DFT results

Crystal  Symmetry  Method  Result
YMg<sub>8</sub>Ni<sub>4</sub>  I4/mmm  r²SCAN  hull distance 60 meV atom⁻¹; crystal binding energy relative to isolated atoms 2.90 eV atom⁻¹; density of states at the Fermi level 0.51 per eV per atom; band value of the electronic specific heat coefficient 15.5 mJ/(mol K²); volumetric mass density 3.81 g/cm3
BaMgAg<sub>2</sub>Au  Imm2  r²SCAN  hull distance 61 meV atom⁻¹; crystal binding energy relative to isolated atoms 2.96 eV atom⁻¹; density of states at the Fermi level 0.48 per eV per atom; band value of the electronic specific heat coefficient 5.60 mJ/(mol K²); volumetric mass density 7.66 g/cm3; formation energy per atom including spin-orbit coupling -0.376 eV atom⁻¹
V<sub>4</sub>Mn<sub>5</sub>Zn  P4/mmm  r²SCAN  hull distance 10 meV atom⁻¹; crystal binding energy relative to isolated atoms 3.86 eV atom⁻¹; density of states at the Fermi level 0.42 per eV per atom; band value of the electronic specific heat coefficient 9.9 mJ/(mol K²); volumetric mass density 6.62 g/cm3
YCu<sub>2</sub>AgP<sub>2</sub>  P-3m1  r²SCAN  hull distance 65 meV atom⁻¹; crystal binding energy relative to isolated atoms 4.22 eV atom⁻¹; density of states at the Fermi level 0.08 per eV per atom; band value of the electronic specific heat coefficient 1.20 mJ/(mol K²); volumetric mass density 6.50 g/cm3
SrReO2N  Pmma  r²SCAN  hull distance 0.0 meV atom⁻¹; crystal binding energy relative to isolated atoms 5.87 eV atom⁻¹; density of states at the Fermi level 0.24 per eV per atom; band value of the electronic specific heat coefficient 2.85 mJ/(mol K²); volumetric mass density 8.63 g/cm3; formation energy per atom including spin-orbit coupling -1.894 eV atom⁻¹
CoNiAs  P4/nmm  r²SCAN  hull distance 72 meV atom⁻¹; crystal binding energy relative to isolated atoms 4.23 eV atom⁻¹; density of states at the Fermi level 0.25 per eV per atom; band value of the electronic specific heat coefficient 1.77 mJ/(mol K²); volumetric mass density 8.76 g/cm3
ZrCoGa  P-62m  r²SCAN  hull distance 30 meV atom⁻¹; crystal binding energy relative to isolated atoms 4.92 eV atom⁻¹; density of states at the Fermi level 0.46 per eV per atom; band value of the electronic specific heat coefficient 3.27 mJ/(mol K²); volumetric mass density 7.63 g/cm3
W2Ni5Pt5  C2/m  r²SCAN  hull distance 59 meV atom⁻¹; crystal binding energy relative to isolated atoms 5.79 eV atom⁻¹; density of states at the Fermi level 0.75 per eV per atom; band value of the electronic specific heat coefficient 21.2 mJ/(mol K²); volumetric mass density 16.9 g/cm3; formation energy per atom including spin-orbit coupling -0.149 eV atom⁻¹
SrCaGa<sub>2</sub>Sn<sub>2</sub>  P6<sub>3</sub>/mmc  r²SCAN  hull distance 0.0 meV atom⁻¹; crystal binding energy relative to isolated atoms 3.32 eV atom⁻¹; density of states at the Fermi level 0.09 per eV per atom; band value of the electronic specific heat coefficient 1.32 mJ/(mol K²); volumetric mass density 5.19 g/cm3; formation energy per atom including spin-orbit coupling -0.639 eV atom⁻¹
InGa<sub>2</sub>  I4/mmm  r²SCAN  hull distance 120 meV atom⁻¹; crystal binding energy relative to isolated atoms 2.57 eV atom⁻¹; density of states at the Fermi level 0.38 per eV per atom; band value of the electronic specific heat coefficient 2.73 mJ/(mol K²); volumetric mass density 6.78 g/cm3
La<sub>2</sub>Al<sub>2</sub>Ge  Cmcm  r²SCAN  hull distance 2 meV atom⁻¹; crystal binding energy relative to isolated atoms 4.51 eV atom⁻¹; density of states at the Fermi level 0.40 per eV per atom; band value of the electronic specific heat coefficient 4.75 mJ/(mol K²); volumetric mass density 5.19 g/cm3
HfNb3C4  Pm-3m  r²SCAN  hull distance 12 meV atom⁻¹; crystal binding energy relative to isolated atoms 7.76 eV atom⁻¹; density of states at the Fermi level 0.31 per eV per atom; band value of the electronic specific heat coefficient 5.92 mJ/(mol K²); volumetric mass density 9.10 g/cm3; formation energy per atom including spin-orbit coupling -0.749 eV atom⁻¹
Y<sub>3</sub>Mg<sub>3</sub>RhPd<sub>2</sub>  P-62m  r²SCAN  hull distance 9 meV atom⁻¹; crystal binding energy relative to isolated atoms 4.13 eV atom⁻¹; density of states at the Fermi level 0.59 per eV per atom; band value of the electronic specific heat coefficient 12.51 mJ/(mol K²); volumetric mass density 5.66 g/cm3
Na<sub>4</sub>Mn<sub>3</sub>PaSe<sub>8</sub>  R-3m  r²SCAN  hull distance 17 meV atom⁻¹; crystal binding energy relative to isolated atoms 3.78 eV atom⁻¹; density of states at the Fermi level 0.20 per eV per atom; band value of the electronic specific heat coefficient 7.7 mJ/(mol K²); volumetric mass density 5.02 g/cm3; formation energy per atom including spin-orbit coupling -1.252 eV atom⁻¹
LaRh<sub>3</sub>Pt<sub>2</sub>  P6/mmm  r²SCAN  hull distance 33 meV atom⁻¹; crystal binding energy relative to isolated atoms 5.84 eV atom⁻¹; density of states at the Fermi level 0.74 per eV per atom; band value of the electronic specific heat coefficient 10.38 mJ/(mol K²); volumetric mass density 12.98 g/cm3; formation energy per atom including spin-orbit coupling -0.561 eV atom⁻¹
BaIrAl<sub>2</sub>  R-3m  r²SCAN  hull distance 38 meV atom⁻¹; crystal binding energy relative to isolated atoms 4.73 eV atom⁻¹; density of states at the Fermi level 0.64 per eV per atom; band value of the electronic specific heat coefficient 6.00 mJ/(mol K²); volumetric mass density 6.50 g/cm3; formation energy per atom including spin-orbit coupling -0.642 eV atom⁻¹
LaPt<sub>9</sub>In<sub>2</sub>  R-3m  r²SCAN  hull distance 105 meV atom⁻¹; crystal binding energy relative to isolated atoms 5.56 eV atom⁻¹; density of states at the Fermi level 0.50 per eV per atom; band value of the electronic specific heat coefficient 14.3 mJ/(mol K²); volumetric mass density 16.1 g/cm3; formation energy per atom including spin-orbit coupling -0.541 eV atom⁻¹
Y2Pd3PtGe4  P-4m2  r²SCAN  hull distance 47 meV atom⁻¹; crystal binding energy relative to isolated atoms 5.00 eV atom⁻¹; density of states at the Fermi level 0.50 per eV per atom; band value of the electronic specific heat coefficient 11.8 mJ/(mol K²); volumetric mass density 8.90 g/cm3; formation energy per atom including spin-orbit coupling -0.821 eV atom⁻¹
SrMg<sub>4</sub>Ir  Pmma  r²SCAN  hull distance 8 meV atom⁻¹; crystal binding energy relative to isolated atoms 2.88 eV atom⁻¹; density of states at the Fermi level 0.48 per eV per atom; band value of the electronic specific heat coefficient 6.84 mJ/(mol K²); volumetric mass density 4.27 g/cm3; formation energy per atom including spin-orbit coupling -0.247 eV atom⁻¹
Ca<sub>2</sub>PtCu  P2<sub>1</sub>/m  r²SCAN  hull distance 9 meV atom⁻¹; crystal binding energy relative to isolated atoms 4.06 eV atom⁻¹; density of states at the Fermi level 0.33 per eV per atom; band value of the electronic specific heat coefficient 3.12 mJ/(mol K²); volumetric mass density 6.09 g/cm3; formation energy per atom including spin-orbit coupling -0.595 eV atom⁻¹
YbAgSn  P-6m2  r²SCAN  hull distance 0.0 meV atom⁻¹; crystal binding energy relative to isolated atoms 3.30 eV atom⁻¹; density of states at the Fermi level 0.82 per eV per atom; band value of the electronic specific heat coefficient 5.79 mJ/(mol K²); volumetric mass density 9.30 g/cm3; formation energy per atom including spin-orbit coupling -0.584 eV atom⁻¹
Sr2PtGaN  P21/m  r²SCAN  hull distance 55 meV atom⁻¹; crystal binding energy relative to isolated atoms 4.20 eV atom⁻¹; density of states at the Fermi level 0.31 per eV per atom; band value of the electronic specific heat coefficient 3.60 mJ/(mol K²); volumetric mass density 6.63 g/cm3; formation energy per atom including spin-orbit coupling -0.802 eV atom⁻¹
BaPtGaSn<sub>2</sub>  I4mm  r²SCAN  hull distance 0.0 meV atom⁻¹; crystal binding energy relative to isolated atoms 4.16 eV atom⁻¹; density of states at the Fermi level 0.30 per eV per atom; band value of the electronic specific heat coefficient 3.60 mJ/(mol K²); volumetric mass density 8.42 g/cm3; formation energy per atom including spin-orbit coupling -0.735 eV atom⁻¹
K<sub>2</sub>MnS<sub>3</sub>  Cmcm  r2SCAN+rVV10  hull distance 53 meV atom⁻¹; crystal binding energy relative to isolated atoms 3.54 eV atom⁻¹; density of states at the Fermi level 0.06 per eV per atom; band value of the electronic specific heat coefficient 0.90 mJ/(mol K²); volumetric mass density 2.57 g/cm3